DFT results

When Xe (P63/mmc) is calculated with rVV10, the volume of the conventional unit cell is 108.9 Å³ and the number of atoms in the cell is 2.
We ran SevenNet-l3i5 (machine-learned potential) on Ru₂Al₃ (I4/mmm, tetragonal) and found that its cell volume (Z = 2) is 138.1 Å³ and its volume per atom is 13.81 Å³.